Calculated properties

compound; symmetry; system; theory; result
tetragonal Mg13Ni4VO18; P4/nmm; (001) slab; the study of adsorption in HSE06+D4 (starting from r²SCAN's structures); "E_ads of CO (HSE06+D4) -1.23 eV; E_ads of H2O (HSE06+D4) -0.67 eV; E_ads(CO) − E_ads(H2O) (HSE06+D4) -0.56 eV"
MgFeSi2N4; Pc; (010) surface, slab: large; the study of adsorption in HSE06+D4 (starting from r²SCAN's structures); E_ads of CO (HSE06+D4) -0.84 eV